Calculated properties

| Crystal | Space group | Functional | Unit cell volume (20 atoms) [Å³] |
|---|---|---|---|
| Cs2FeAuF6 | I4/mmm | r2SCAN+U | 376.4 |